First-principles data

FeVO4 in F222 was studied in DFT-PBE, where its volume of the unit cell equals 266.3 Å³ and its number of formula units Z equals 4. Within MEAM (force field), fcc iridium is found to have a volume of the unit cell of 56.62 Å³ and a number of atoms in the cell of 4. Within hybrid DFT (HSE06), CsTiS₂ in I4̄m2 is found to have a volume of the unit cell of 228.2 Å³ and a number of atoms in the cell of 8. Within DFT (r2SCAN), Nb₄GeC₂As in P6̄m2 is found to have a volume of the unit cell (Z = 1) of 114.9 Å³.